crystal, space group, functional, remark, net moment per formula unit [μB]
NbMn3B4, "Pm, monoclinic", r2SCAN, -, 7.32
Sr2Fe2F10·H2O, "Cmce, orthorhombic", r²SCAN+U, -, 0.00
Cs2HgGeTe4, "Fddd, orthorhombic", r²SCAN+rVV10, -, 0.00
CaNiRh, "Imma, orthorhombic", r2SCAN, -, 0.00
BiGaTiS5, "Pnma, orthorhombic", r²SCAN+rVV10, -, 0.00
SrMg(BF4)F3, P21/m, r²SCAN+rVV10, -, 0.00
gamma TiAl, -, HSE06+D3, in its own antiferromagnetic order, 0.00
Ca2MnI6, "P-31m, trigonal", LDA, another spin order may be lower, 5.00
CdCl2, I-42d, r²SCAN+rVV10, -, 0.00
SrTcAsF, "P4/nmm, tetragonal", r2SCAN, the magnetic order is undecided, 0.74
LuRuGe, "P-62m, hexagonal", r2SCAN, -, 0.00
MgScZrTi2N5, R3m, r2SCAN, -, 0.00